Calculated properties

1. Ca2Zn7In (P-4m2): r2SCAN 400–700 nm absorption cross section per volume of a sphere in water in the small-particle limit 23 μm²/μm³, 700–1350 nm absorption cross section per volume of a sphere in water in the small-particle limit 3.8 μm²/μm³
2. NaTl3VCl6 (R-3m): r2SCAN+U+rVV10 hull distance 68 meV atom⁻¹, ρ 4.69 g/cm3, formation enthalpy with spin-orbit coupling -1.347 eV atom⁻¹
3. K3Tl3RuO8 (C2/m): r2SCAN occupation n_3p per K atom 5.9, centroid of the occupied K 3p PDOS (EF = 0) -13.64 eV, occupation n_6s per Tl atom 0.9, centroid of the occupied Tl 6s PDOS (EF = 0) -6.17 eV, occupation n_6p per Tl atom 0.7, centroid of the occupied Tl 6p PDOS (EF = 0) -4.22 eV
4. Pt8Sn (I4/mmm), +1.6% biaxial strain in the (110) plane, other dimensions held: r2SCAN near-Fermi-level density of states (DOS, window half-width ≈ 0.2 eV) 1.014 states/eV per atom, average in-plane stress (tensile positive) 7.617 GPa
5. Zr6PtSb2 (P-62m): r2SCAN magnetization M 0.00 μB/atom
6. Sr2TeF2 (I4/mmm), Sr_i: r2SCAN with HSE06 band edges (remark: further charges may be stable) (+/2+) charge transition level above the VBM 2.00 eV, (+/2+) charge transition level below the CBM 1.12 eV, (0/+) charge transition level above the VBM 2.90 eV
7. Mg4NiSb (Immm): r2SCAN average partial charge on magnesium by Bader partitioning 1.43 e, average partial charge on nickel by Bader partitioning -3.08 e, average partial charge on antimony by Bader partitioning -2.63 e
8. Al2GeSe (I-42d): PBEsol ΔHf -0.32 eV atom⁻¹
9. RbPbInCl6 (P-31c): r2SCAN+rVV10 rubidium electric field gradient (Vzz) -0.026 ×10²¹ V/m², asymmetry parameter η of the Rb EFG tensor 0.00, Rb quadrupolar coupling magnitude 0.085 MHz, highest nuclear quadrupole resonance frequency of rubidium 0.043 MHz, lead electric field gradient (Vzz) 7.45 ×10²¹ V/m², asymmetry parameter η of the Pb EFG tensor 0.00
10. Ni3InGa2 (P6/mmm): r2SCAN ε2^inter(0.5 eV) 23, ε2^inter(0.75 eV) 29, ε2^inter(1 eV) 30, ε2^inter(1.25 eV) 36, ε2^inter(1.5 eV) 31, ε2^inter(2 eV) 15
11. Y5Rh3 (P-1): r2SCAN Fermi-level DOS projected onto Y 4d orbitals (per eV per Y atom) 0.83, Fermi-level DOS projected onto Rh 4d orbitals (per eV per Rh atom) 0.25
12. TiSnO4 (I41md), V_Sn, in the growth that favours it most: r2SCAN with HSE06 band edges (remark: further charges may be stable) defect formation energy of the +1 charge state for EF at the valence band edge 5.09 eV, defect formation energy of the 0 charge state for EF at the valence band edge 6.46 eV, defect formation energy of the -1 charge state for EF at the valence band edge 7.73 eV, defect formation energy of the -2 charge state for EF at the valence band edge 9.52 eV, defect formation energy of the -4 charge state for EF at the valence band edge 11.40 eV
13. CaNbRu (P4/nmm): r2SCAN V/N 23.1 A^3/atom
14. ScSbO4 (P21/c): r2SCAN, quasi-harmonic to first order average linear CTE at 300 K (r2SCAN) 3.9 ppm/K, r²SCAN mean coefficient of linear thermal expansion (CLTE) between 300 and 1000 K 5.3 ppm/K, average Grüneisen parameter at 300 K (r2SCAN) 0.85, r2SCAN thermal pressure coefficient at 300 K 2.19 MPa/K
15. KZn(BH4)Cl2 (P21/m): r2SCAN first-neighbor distance r(B–H) 1.20 Å, first-neighbor distance r(Zn–H) 1.82 Å, first-neighbor distance r(Zn–Cl) 2.22 Å, first-neighbor distance r(K–H) 2.73 Å
16. ScGaAl2O6 (10-10) surface (P-3m1), 8.2 Å film: vdW-DF2 surface ionization energy 6.47 eV
17. orthorhombic perovskite SrHfO3 (Pnma): r2SCAN average linear thermal expansion coefficient at 1000 K 9.2 ppm/K, average linear thermal expansion coefficient at 1300 K 9.3 ppm/K
18. BiScS3 (P21/m), Fe_Sc: HSE06 (-/0) charge transition level above the VBM 0.69 eV, (-/0) charge transition level below the CBM 1.12 eV
19. HgV2(P2O7)2 (P-1): r2SCAN+U shifted to the HSE06 gap calculated E_onset − Eg 0.21 eV, direct-transition absorption onset at α = 10 × 10⁴ cm⁻¹ 3.85 eV, absorption coefficient at 589 nm from direct transitions 0.00 per μm, ideal PCE at 0.5 μm absorber thickness (direct transitions only) 6.1 %
20. NaAgF4 (I4/mcm): r2SCAN sodium electric field gradient (Vzz) 0.31 ×10²¹ V/m², asymmetry parameter η of the Na EFG tensor 0.00, Na quadrupolar coupling magnitude 0.781 MHz, highest nuclear quadrupole resonance frequency of sodium 0.390 MHz, silver electric field gradient (Vzz) -21.9 ×10²¹ V/m², asymmetry parameter η of the Ag EFG tensor 0.11
21. Sc8Mo (I4/mmm): r2SCAN nearest-neighbour spacing d(Sc–Sc) 2.95 Å, first-neighbor distance r(Sc–Mo) 3.00 Å
22. 3R-Lu2CCl2: r2SCAN electronic band gap at the r2SCAN level without SOC 1.19 eV
23. GaTe (R-3m), conduction-band electrons: HSE06 with spin–orbit coupling peak relaxation-time-normalized power factor at 300 K 7.1 ×10¹⁰ W/(m K² s), peak relaxation-time-normalized power factor at 600 K 19 ×10¹⁰ W/(m K² s), peak relaxation-time-normalized power factor at 900 K 35 ×10¹⁰ W/(m K² s)
24. rutile MgF2 (P42/mnm), interstitial Cu: r2SCAN with HSE06 band edges (remark: further charges may be stable) ZPL of the conduction-band-to-defect transition (initial charge state +2) 6.17 eV, E_rel (e⁻ capture at q = +2) 2.02 eV, average vibrational quantum for electron capture by a centre of charge +2 60 meV, lower limit on the Huang–Rhys factor for electron capture by a center of charge +2 34.0, classical ΔEb for nonradiative electron capture at charge +2 2.13 eV, free-to-bound emission peak (radiative electron capture, initial q = +2) 4.15 eV
25. AmCmV2O8 (I-4m2): r2SCAN ΔHf -3.09 eV atom⁻¹
26. Pd4AgZn5 (P4/mmm): r2SCAN (remark: metallic, and in good metals electrons carry most of the heat) Pugh's ratio B/G 3.12, speed of longitudinal sound waves 4.52 km s⁻¹, sound velocity vT (shear mode) 2.14 km s⁻¹, Debye velocity 2.41 km s⁻¹, θ_Debye 296 K, glass limit of κ_lat 0.83 W/m-K
27. Ba6Sb2AsS (P21/c): r2SCAN+rVV10 density of states at the Fermi level with spin-orbit coupling 0.35 per eV per atom
28. Ba2MgAu4Ge3 (P-4m2): r2SCAN DOS at EF 0.37 per eV per atom
29. Tm3B5O12 (Pmna), O_i: HSE06 (remark: 4f levels left out) (+/2+) charge transition level above the VBM 0.86 eV, (+/2+) charge transition level below the CBM 6.31 eV, (0/+) charge transition level above the VBM 0.92 eV, (0/+) charge transition level below the CBM 6.25 eV, (-/0) charge transition level above the VBM 3.70 eV, (-/0) charge transition level below the CBM 3.47 eV
30. La2Th3 (I4/mmm): r2SCAN+rVV10 incompressibility 39 GPa
31. Mg3CdTe4 (P-4m2): r2SCAN and r2SCAN+rVV10 static relative permittivity 7.9
32. LaRh2Sn (R-3m): r2SCAN first-neighbor distance r(Rh–Sn) 2.69 Å, first-neighbor distance r(La–Rh) 2.96 Å